{"formula": "CrTiRu2O8", "sg": "P2/m", "xc": "PET-MAD-S 1.6 (machine-learned potential)", "conventional cell volume (12 atoms) [Å³]": 121.2}
{"formula": "La3Ag3Sb4", "sg": "No. 220", "xc": "r2SCAN", "unit cell volume [Å³]": 1070, "number of formula units Z": 4, "volume per atom [Å³]": 26.75}
{"formula": "Mg3B2I12", "sg": "P-3", "xc": "r2SCAN", "unit cell volume [Å³]": 676.1, "number of formula units Z": 1}
{"formula": "Cs2CuBeF6", "sg": "No. 7", "xc": "r2SCAN", "conventional cell volume (20 atoms) [Å³]": 376.2}